Calculated properties

perovskite calcium metaplumbate by DFT-r2SCAN → volume of the conventional unit cell 273.6 Å³, number of atoms in the cell 20
Ti5TaRu6 (Cmmm) by DFT-r2SCAN → volume of the conventional unit cell 352.4 Å³, number of atoms in the cell 24
α-cristobalite silicon(IV) oxide by DFT-PBEsol → volume of the conventional unit cell 179.3 Å³, number of formula units Z 4
Ru₉Co (P-6m2, No. 187) by DFT-r2SCAN → volume of the conventional unit cell 133.3 Å³, number of atoms in the cell 10
Sc₃AgZn₃Si₂ (P-62m, No. 189) by DFT-r2SCAN → volume of the conventional unit cell 152.3 Å³, number of formula units Z 1, volume per atom 16.92 Å³
MgZnPbMnO₆ (R3, No. 146) by DFT-PBEsol → volume of the conventional unit cell (hexagonal axes, 30 atoms) 325.3 Å³, volume per atom 10.84 Å³
AlBNAs (P-6m2) by PET-MAD-S 1.6+D3(BJ) (machine-learned potential) → volume of the conventional unit cell 63.55 Å³, number of atoms in the cell 4
MgIn₂Se₄ (magnesium indium selenide) (I422, No. 97) by PET-OMat-S (machine-learned potential) → volume of the conventional unit cell 377.3 Å³, number of atoms in the cell 14
BaLaZn₂Ge₂ (P-6m2, No. 187) by MACE-MPA-0 (machine-learned potential) → volume of the conventional unit cell 154.4 Å³, number of formula units Z 1, volume per atom 25.73 Å³
NbRuIrCo (Pmmm, No. 47) by DFT (LDA) → volume of the conventional unit cell (4 atoms) 53.28 Å³, volume per atom 13.32 Å³
LiAlPI (P6₃mc, No. 186) by DFT-PBEsol → volume of the conventional unit cell (Z = 2) 206.2 Å³
YIn₃S₆ (P2₁/m, No. 11) by DFT-r2SCAN → volume of the conventional unit cell 434.6 Å³, number of atoms in the cell 20
VMo2NbO8 (P2/m) by PET-OMAD-S (machine-learned potential) → volume of the conventional unit cell 128.2 Å³, number of atoms in the cell 12
Y2Pd4AlGa3 (Amm2) by vdW-DF3-opt2 → volume of the conventional unit cell 363.2 Å³, number of atoms in the cell 20, volume per atom 18.16 Å³
NbTiSi₄ (Amm2, No. 38) by DFT-PBEsol → volume of the conventional unit cell 171.1 Å³, number of atoms in the cell 12
Pd₄Se (P-42₁c, No. 114) by DFT-PBEsol → volume of the conventional unit cell 153.5 Å³, number of atoms in the cell 10
VPdAs (P-62m, No. 189) by DFT (LDA) → volume of the conventional unit cell (Z = 3) 129.2 Å³
TlIn₄I₅ (R-3m, No. 166) by WC → volume of the conventional unit cell (hexagonal axes) 1180 Å³, number of atoms in the cell 30
LiPtIn2 (Fm-3m) by MS2 → volume of the conventional unit cell (16 atoms) 273.9 Å³
Y2NiRhO6 (C2/m) by r2SCAN+U → volume of the conventional unit cell 229.0 Å³, number of formula units Z 2
TiGeO₄ (Cmmm, No. 65) by DFT-r2SCAN → volume of the conventional unit cell (Z = 2) 118.6 Å³
RbCdHfTaO6 (P21/m) by DFT-r2SCAN → volume of the conventional unit cell (20 atoms) 261.0 Å³
AgAl (P3m1, No. 156) by BLYP → volume of the conventional unit cell 73.88 Å³, number of formula units Z 2
NbRu8 (I4/mmm) by GFN1-xTB (tight binding) → volume of the conventional unit cell (18 atoms) 257.6 Å³
Ca₆MnN₅ (P6₃/mcm, No. 193) by DFT-r2SCAN → volume of the conventional unit cell 407.3 Å³, number of formula units Z 2
Sr₃Pt₇Ag₂ (R-3m, No. 166) by DFT-r2SCAN → volume of the conventional unit cell (hexagonal axes) 710.3 Å³, number of formula units Z 3, volume per atom 19.73 Å³
HfSn2S6 (P-3m1) by r2SCAN+D3(BJ) → volume of the conventional unit cell 205.1 Å³, number of formula units Z 1, volume per atom 22.79 Å³
Al₂NP (R3m, No. 160) by PBE+D3(BJ) → volume of the conventional unit cell (hexagonal axes, Z = 3) 178.1 Å³
Pt₅Mn (P4/mmm, No. 123) by DFT-PBEsol (remark: not the ground state) → volume of the conventional unit cell 88.19 Å³, number of atoms in the cell 6
NbMoS4 (P2/m) by DFT (LDA) → volume of the conventional unit cell 104.6 Å³, number of formula units Z 1, volume per atom 17.44 Å³
Na2SnTeO6 (R3) by r2SCAN+rVV10 → volume of the conventional unit cell (hexagonal axes, Z = 3) 384.0 Å³, volume per atom 12.80 Å³
La2InNiB2N2 (P-4m2) by SevenNet-0 (machine-learned potential) → volume of the conventional unit cell (8 atoms) 112.1 Å³